First-principles data

According to r2SCAN+U, Cu2Fe3Nb(PO4)6 (space group P1) has a phosphorus 3p occupation number per atom of 1.0, an occupied P 3p band centre relative to the VBM of -5.28 eV, an oxygen 2p occupation number per atom of 5.1 and an occupied O 2p band centre relative to the VBM of -3.09 eV.
At the PET-MAD-S 1.6 (machine-learned potential) level, Ag2Sc2S3Se (space group C2) (remark: without LO-TO splitting) shows a highest Γ-point phonon frequency of 344 1/cm.